Crystal  Space group  Method  Result
KFeP2O7  P2_1/c, monoclinic  r2SCAN+U  cell volume 584.8 Å³; number of atoms in the cell 44
CsLi2AsBr6  R-3  r2SCAN+SOC  cell volume (hexagonal axes, Z = 3) 1035 Å³; volume per atom 34.49 Å³
titanium nitride (Ti9N10)  P-4, tetragonal  r²SCAN  cell volume 753.9 Å³; number of atoms in the cell 76; volume per atom 9.920 Å³
cesium potassium lithium telluride (CsKLi2Te2)  P4mm, tetragonal  HSE06  cell volume (6 atoms) 201.1 Å³
bismuth magnesium titanium oxide (Bi2MgTiO6)  P2_1/c, monoclinic  r²SCAN  cell volume 241.0 Å³; number of formula units Z 2; volume per atom 12.05 Å³
ordered Sr2Zn0.5Cd0.5  P4/nmm, tetragonal  GGA-PBEsol  cell volume 440.9 Å³; number of atoms in the cell 12; volume per atom 36.74 Å³
erbium cobalt silicide (Er3CoSi3)  C2/m, monoclinic  r²SCAN  cell volume 531.2 Å³; number of formula units Z 4; volume per atom 18.97 Å³
Ir-Hg-Tl compound Ir4HgTl3  P4/mmm, tetragonal  GGA-PBEsol  cell volume (Z = 1) 138.2 Å³